- ordered Sr0.5Ca0.5CO3 (R-3): r2SCAN meta-GGA (remark: doubtful: the cell and its end members may not have kept one structure) energy of mixing from CaCO3 and SrCO3 in the R-3c structure -4.058 meV/atom